DFT results

According to r²SCAN, ordered Mg₀.₂Cd₀.₈Se (R3m) (remark: signs depend on the cell's orientation) has a SHG coefficient d33 of -25.5 pm/V, a SHG coefficient d22 of 21.1 pm/V and a SHG coefficient d31 of 13.2 pm/V.
According to r²SCAN, Sc₄C₂O (R3̄m) has a L* value of 64, a CIELAB a* (+ red, − green) of -3, a CIELAB yellow-blue coordinate b* of -1 and a C* of 3.
According to r²SCAN, Nb4ZnC2 (Cmcm) has an ε″ (interband, 3 eV) of 16 and an ε″ (interband, 5 eV) of 11.
According to r2SCAN+rVV10, face-centered cubic Pt(111) on top of trigonal GeO₂(101̄1) has a minimum interfacial distance of 1.97 Å.
At the r²SCAN level, Yb2Ni3B6 (Cmmm) shows a D(EF) with spin-orbit interaction of 1.31 per eV per atom.
According to HSE06, Zn₂Fe(PO₄)₂ (P1̄) has a size of the largest magnetic moment inside any iron atomic sphere of 3.54 μB.
According to r²SCAN, Zr2RhPt3Si4 (P-4m2) has a plasma frequency of 2.58 eV, a square root of the mean-square Fermi velocity of 4.16 ×10⁵ m/s, a ρλ of 35.9 ×10⁻¹⁶ Ω m², a minimum plasma energy ħω_p of 1.97 eV, a highest plasma frequency ωp in any direction of 2.83 eV and a best-axis ρλ of 28.8 ×10⁻¹⁶ Ω m².
At the PBEsol+SOC level, ZrFe₄Au (F4̄3m) (-1.5% biaxial strain in the (001) plane) shows a calculated energy band gap of 0.00 eV.
According to r²SCAN, AgZn₂AlS₄ (I4̄2m) has a K/μ of 2.67, a longitudinal speed of sound of 5.31 km/s, a shear wave velocity of 2.65 km/s, a mean sound velocity vm of 2.98 km/s, a θ_Debye of 324 K and an amorphous limit of the lattice thermal conductivity of 0.79 W/(m·K).
According to r2SCAN+rVV10 with HSE06 band edges, sulvanite-type Cu₃TaTe₄(110) on a cuprite Cu₂O(110) substrate has a valence band lineup (Cu₃TaTe₄ measured from Cu₂O) of -0.155 eV and a conduction band lineup (Cu₃TaTe₄ measured from Cu₂O) of -0.475 eV.
At the r2SCAN+U and HSE06 level, GaCrWO6 (P42nm) shows a longitudinal piezoelectric e constant maximised over direction of 0.25 C/m², a maximum longitudinal piezoelectric strain coefficient of 0.9 pC/N, a max. shear d coefficient of 2.1 pC/N, an abs(dh) of 0.5 pC/N, a maximum longitudinal piezoelectric voltage coefficient of 4.8 mV m/N and a maximum thickness-mode electromechanical coupling coefficient k_t² of 0.1 %.
At the MACE-MPA-0 (machine-learned potential) level, N at the O position (N_O) (next to 3 Ga) in ScInGa₂O₆ (Cm) (1 in 18) shows a ΔE_sub of 3.97 eV.
At the HSE06 level, TaSiC₂ (Cm) shows a calculated energy band gap of 0.00 eV.
At the r²SCAN level, a La₄Os₆O₁₉(110) slab (I23) (O-terminated, with Os beneath) shows a WF of 3.98 eV.
At the r²SCAN level, YScV₂O₈ (I4̄) (-0.75% biaxial strain in the (001) plane) shows an a-axis lattice constant of 4.904 Å, a length of lattice vector c of 10.99 Å, a crystallographic density Dx of 4.568 g/cm^3, a mean nearest-neighbour distance of 1.810 Å, a shortest Sc–neighbor distance in the first coordination shell of 2.210 Å and a d_max from Sc to its first coordination shell of 2.295 Å.
At the r2SCAN+U+rVV10 level, Ni2SnO5 (Cc) shows a crystallographic density Dx of 6.37 g/cm^3, a decomposition energy (negative if stable) of 180 meV per atom and a total density of states (TDOS) at EF of 0.09 per eV per atom.